DFT-r2SCAN gives a Pt2Si/Si(111) Schottky contact, with interfacial Er an interfacial energy γ of -0.31 J/m2.

r2SCAN+rVV10 gives P4/nmm HfSiS(001) on P63/mmc CaIn2P2(0001) (remark: this method failed a lab check: work of separation) an ideal work of separation (W_sep) of 1.05 J/m2.

DFT-r2SCAN predicts that LaIr2GaSi [I4mm] has a per-atom electron population of the occupied Ga(4s) states of 1.1, a band center ε_4s − EF of occupied Ga states of -7.18 eV, a per-atom electron population of the occupied Ga(4p) states of 2.2, a band center ε_4p − EF of occupied Ga states of -3.33 eV, a per-atom electron population of the occupied Si(3p) states of 2.7 and a band center ε_3p − EF of occupied Si states of -4.10 eV.

r2SCAN with HSE06 band edges predicts that interstitial Ge in Sr7GeN6 [Pbcn] (in equilibrium with the phases into which the crystal would decompose) has a formation energy with the Fermi level at midgap of 2.60 eV.